DFT results

At the PBE level, LiCo6Ge2Si2P2 (No. 191) shows a ρ of 6.67 g/cc, a decomposition energy ΔEd (compound minus competing phases) of 71 meV per atom, an E_coh per atom of 4.71 eV/atom and an electronic DOS g(EF) of 0.24 per eV per atom.